r2SCAN gives AlMg$_2$Zn [Pmmm] a Zn 3d partial density of states at the Fermi level per eV per Zn atom of 0.007 and an Al 3p partial density of states at the Fermi level per eV per Al atom of 0.42.

r2SCAN gives AgCuZn$_6$ [P4/mmm] a Cu 3d partial density of states at the Fermi level per eV per Cu atom of 0.049, an Ag 4d partial density of states at the Fermi level per eV per Ag atom of 0.026 and a Zn 3d partial density of states at the Fermi level per eV per Zn atom of 0.004.

r2SCAN predicts that BaLaGa [P4/nmm] has a Ba 5d partial density of states at the Fermi level per eV per Ba atom of 0.18, a La 5d partial density of states at the Fermi level per eV per La atom of 0.42, a La 4f partial density of states at the Fermi level per eV per La atom of 0.036, a Ga 4s partial density of states at the Fermi level per eV per Ga atom of 0.003 and a Ga 4p partial density of states at the Fermi level per eV per Ga atom of 0.36.

r2SCAN gives IrMnY [Imma] an Y 4d partial density of states at the Fermi level per eV per Y atom of 0.65, a Mn 3d partial density of states at the Fermi level per eV per Mn atom of 0.56 and an Ir 5d partial density of states at the Fermi level per eV per Ir atom of 0.29.

r2SCAN gives Al$_2$BaZn$_6$ [P4/mmm] a Ba 5d partial density of states at the Fermi level per eV per Ba atom of 0.57, a Zn 3d partial density of states at the Fermi level per eV per Zn atom of 0.009 and an Al 3p partial density of states at the Fermi level per eV per Al atom of 0.31.

r2SCAN predicts that MnS$_2$Sb [R$\bar{3}$m] has a Mn 3d partial density of states at the Fermi level per eV per Mn atom of 0.43, a Sb 5s partial density of states at the Fermi level per eV per Sb atom of 0.058, a Sb 5p partial density of states at the Fermi level per eV per Sb atom of 0.47 and a S 3p partial density of states at the Fermi level per eV per S atom of 0.41.

r2SCAN gives LiNd2Si2 [P4/mbm] a Nd 5d partial density of states at the Fermi level per eV per Nd atom of 0.78 and a Si 3p partial density of states at the Fermi level per eV per Si atom of 0.23.

r2SCAN+rVV10 gives AsBa$_2$Cu$_2$Sb [P$\bar{6}$m2] a Ba 5d partial density of states at the Fermi level per eV per Ba atom of 0.18, a Cu 3d partial density of states at the Fermi level per eV per Cu atom of 0.029, a Sb 5s partial density of states at the Fermi level per eV per Sb atom of 0.001, a Sb 5p partial density of states at the Fermi level per eV per Sb atom of 0.15, an As 4s partial density of states at the Fermi level per eV per As atom of 0.00 and an As 4p partial density of states at the Fermi level per eV per As atom of 0.027.

r2SCAN gives ZrCu5Al7 [Imm2] a Zr 4d partial density of states at the Fermi level per eV per Zr atom of 0.85, a Cu 3d partial density of states at the Fermi level per eV per Cu atom of 0.053 and an Al 3p partial density of states at the Fermi level per eV per Al atom of 0.17.

r2SCAN gives Y2ScAl [P4/mmm] an Y 4d partial density of states at the Fermi level per eV per Y atom of 0.94, a Sc 3d partial density of states at the Fermi level per eV per Sc atom of 0.92 and an Al 3p partial density of states at the Fermi level per eV per Al atom of 0.14.

r2SCAN gives Ba$_2$GeZn$_2$ [C2/m] a Ba 5d partial density of states at the Fermi level per eV per Ba atom of 0.71, a Zn 3d partial density of states at the Fermi level per eV per Zn atom of 0.006, a Ge 4s partial density of states at the Fermi level per eV per Ge atom of 0.014 and a Ge 4p partial density of states at the Fermi level per eV per Ge atom of 0.36.

r2SCAN predicts that PdRh$_2$Sn$_2$ [P4/mbm] has a Rh 4d partial density of states at the Fermi level per eV per Rh atom of 0.46, a Pd 4d partial density of states at the Fermi level per eV per Pd atom of 0.26, a Sn 5s partial density of states at the Fermi level per eV per Sn atom of 0.031 and a Sn 5p partial density of states at the Fermi level per eV per Sn atom of 0.27.

r2SCAN predicts that Sc7Si2Te2 [Imm2] has a Sc 3d partial density of states at the Fermi level per eV per Sc atom of 0.77, a Si 3p partial density of states at the Fermi level per eV per Si atom of 0.11, a Te 5s partial density of states at the Fermi level per eV per Te atom of 0.006 and a Te 5p partial density of states at the Fermi level per eV per Te atom of 0.062.

r2SCAN predicts that Ag$_6$Mg$_5$Pd [Immm] has a Pd 4d partial density of states at the Fermi level per eV per Pd atom of 0.17 and an Ag 4d partial density of states at the Fermi level per eV per Ag atom of 0.029.

r2SCAN gives C$_{12}$Gd$_8$Rh$_5$ [C2/m] a Gd 5d partial density of states at the Fermi level per eV per Gd atom of 0.28, a Gd 4f partial density of states at the Fermi level per eV per Gd atom of 0.028, a Rh 4d partial density of states at the Fermi level per eV per Rh atom of 0.24 and a C 2p partial density of states at the Fermi level per eV per C atom of 0.12.

r2SCAN gives BaSnY [P4/nmm] a Ba 5d partial density of states at the Fermi level per eV per Ba atom of 0.12, an Y 4d partial density of states at the Fermi level per eV per Y atom of 0.16, a Sn 5s partial density of states at the Fermi level per eV per Sn atom of 0.002 and a Sn 5p partial density of states at the Fermi level per eV per Sn atom of 0.029.

r2SCAN predicts that SrNb3S6 [P63/mcm] has a Sr 4d partial density of states at the Fermi level per eV per Sr atom of 0.11, a Nb 4d partial density of states at the Fermi level per eV per Nb atom of 0.99 and a S 3p partial density of states at the Fermi level per eV per S atom of 0.096.

r2SCAN+U+rVV10 predicts that AgBr$_6$MnNa$_2$ [P1] has an Ag 4d partial density of states at the Fermi level per eV per Ag atom of 0.33, a Mn 3d partial density of states at the Fermi level per eV per Mn atom of 0.16 and a Br 4p partial density of states at the Fermi level per eV per Br atom of 0.19.

r2SCAN gives Au$_2$La$_8$Pd [C2/m] a La 5d partial density of states at the Fermi level per eV per La atom of 0.84, a La 4f partial density of states at the Fermi level per eV per La atom of 0.11, a Pd 4d partial density of states at the Fermi level per eV per Pd atom of 0.16 and an Au 5d partial density of states at the Fermi level per eV per Au atom of 0.059.

r2SCAN predicts that As$_2$TiY [R$\bar{3}$m] has an Y 4d partial density of states at the Fermi level per eV per Y atom of 0.22, a Ti 3d partial density of states at the Fermi level per eV per Ti atom of 1.01, an As 4s partial density of states at the Fermi level per eV per As atom of 0.004 and an As 4p partial density of states at the Fermi level per eV per As atom of 0.11.

r2SCAN predicts that Ir$_6$LaSn$_4$ [P$\bar{6}$m2] has a La 5d partial density of states at the Fermi level per eV per La atom of 0.33, a La 4f partial density of states at the Fermi level per eV per La atom of 0.056, an Ir 5d partial density of states at the Fermi level per eV per Ir atom of 0.48, a Sn 5s partial density of states at the Fermi level per eV per Sn atom of 0.047 and a Sn 5p partial density of states at the Fermi level per eV per Sn atom of 0.12.

r2SCAN predicts that Pd$_5$PtSc$_4$ [C2/m] has a Sc 3d partial density of states at the Fermi level per eV per Sc atom of 0.57, a Pd 4d partial density of states at the Fermi level per eV per Pd atom of 0.18 and a Pt 5d partial density of states at the Fermi level per eV per Pt atom of 0.23.

r2SCAN gives Au$_3$GaSb [P2$_1$/m] an Au 5d partial density of states at the Fermi level per eV per Au atom of 0.088, a Ga 4s partial density of states at the Fermi level per eV per Ga atom of 0.11, a Ga 4p partial density of states at the Fermi level per eV per Ga atom of 0.37, a Sb 5s partial density of states at the Fermi level per eV per Sb atom of 0.039 and a Sb 5p partial density of states at the Fermi level per eV per Sb atom of 0.53.

r2SCAN gives Ce2Ni3OsSi4 [P-4m2] a Ce 5d partial density of states at the Fermi level per eV per Ce atom of 0.44, a Ce 4f partial density of states at the Fermi level per eV per Ce atom of 1.07, a Ni 3d partial density of states at the Fermi level per eV per Ni atom of 0.20, an Os 5d partial density of states at the Fermi level per eV per Os atom of 0.29 and a Si 3p partial density of states at the Fermi level per eV per Si atom of 0.17.

r2SCAN gives Mg2Zr3TiC2 [P3m1] a Zr 4d partial density of states at the Fermi level per eV per Zr atom of 0.93, a Ti 3d partial density of states at the Fermi level per eV per Ti atom of 1.07 and a C 2p partial density of states at the Fermi level per eV per C atom of 0.13.

r2SCAN predicts that Ag$_2$In$_4$Sc [P4/mmm] has a Sc 3d partial density of states at the Fermi level per eV per Sc atom of 0.85, an Ag 4d partial density of states at the Fermi level per eV per Ag atom of 0.067, an In 5s partial density of states at the Fermi level per eV per In atom of 0.051 and an In 5p partial density of states at the Fermi level per eV per In atom of 0.28.

r2SCAN+rVV10 gives S$_2$SbTe$_3$Y$_6$ [C2/m] an Y 4d partial density of states at the Fermi level per eV per Y atom of 0.68, a Sb 5s partial density of states at the Fermi level per eV per Sb atom of 0.006, a Sb 5p partial density of states at the Fermi level per eV per Sb atom of 0.091, a Te 5s partial density of states at the Fermi level per eV per Te atom of 0.004, a Te 5p partial density of states at the Fermi level per eV per Te atom of 0.073 and a S 3p partial density of states at the Fermi level per eV per S atom of 0.031.

r2SCAN+rVV10 gives BaAgBi [P63/mmc] a Ba 5d partial density of states at the Fermi level per eV per Ba atom of 0.001, an Ag 4d partial density of states at the Fermi level per eV per Ag atom of 0.001, a Bi 6s partial density of states at the Fermi level per eV per Bi atom of 0.00 and a Bi 6p partial density of states at the Fermi level per eV per Bi atom of 0.008.

r2SCAN gives AsHfPd [I4/mmm] a Hf 5d partial density of states at the Fermi level per eV per Hf atom of 0.58, a Pd 4d partial density of states at the Fermi level per eV per Pd atom of 0.28, an As 4s partial density of states at the Fermi level per eV per As atom of 0.020 and an As 4p partial density of states at the Fermi level per eV per As atom of 0.11.

r2SCAN gives Mg14MnSb [P-6m2] a Mn 3d partial density of states at the Fermi level per eV per Mn atom of 0.72, a Sb 5s partial density of states at the Fermi level per eV per Sb atom of 0.013 and a Sb 5p partial density of states at the Fermi level per eV per Sb atom of 0.38.

r2SCAN predicts that MgPd$_4$Si$_3$Sr$_2$ [P$\bar{4}$m2] has a Sr 4d partial density of states at the Fermi level per eV per Sr atom of 0.53, a Pd 4d partial density of states at the Fermi level per eV per Pd atom of 0.28 and a Si 3p partial density of states at the Fermi level per eV per Si atom of 0.75.

r2SCAN predicts that Al$_3$CoSc$_8$ [P6$_3$mc] has a Sc 3d partial density of states at the Fermi level per eV per Sc atom of 0.22, a Co 3d partial density of states at the Fermi level per eV per Co atom of 0.099 and an Al 3p partial density of states at the Fermi level per eV per Al atom of 0.099.